First-principles data

According to PBEsol, cubic Al2 Mn1 V1 (F4̄3m) has a lowest optical phonon at the zone centre (negative if imaginary) of 211.0 cm⁻¹.